## Ti4MoCo3 (space group P4/mmm)
r2SCAN results
remark: the magnetic order is undecided
magnetic moment per formula unit: 2.06 μB

## pyrochlore Tl2Mn2O7
r2SCAN results
remark: the magnetic order is undecided
magnetic moment per formula unit: 6.00 μB

## CoIO4 (space group Pnma)
PBE+U results
total magnetic moment per formula unit: 0.00 μ_B

## Hf2VN3 (space group I4/mmm)
PBE results
remark: another spin order may be lower
net moment: 1.47 μB/formula unit